DFT results

Compound, Space group, Case, Theory, Remark, Surface electron affinity [eV]
BaAg2GeSeS3, P1, "(10-1) surface, ending in half a plane of Ba over S, from the bulk band edges", HSE06, -, 1.9
DyAgSe2, I41md, "(100) surface, ending in DyAgSe2 over DyAgSe2, from the bulk band edges", r2SCAN, 4f levels left out, 3.2
Al3Cl12Tb (10-12) surface, "P3112, #151", "outermost layer Cl, subsurface Cl and 2 Cl, from the bulk band edges", r2SCAN+rVV10, 4f levels left out, 3.6
Sr3PdIrO6, C2/c, "(110) surface, ending in Pd over O, from the bulk band edges", HSE06, -, 2.8
O6PdSrTe (0001) surface, "P312, #149", "outermost layer half a layer of Sr, subsurface 3 O, from the bulk band edges", r2SCAN, -, 2.0
brannerite-type zinc metavanadate (201) surface, "C2/m, #12", "outermost layer O, subsurface O, from the bulk band edges", r2SCAN, -, 6.1